DFT results

BeCd2SeTe2 (P3m1)
functional: PBEsol
mean atomic volume: 28 Å3/atom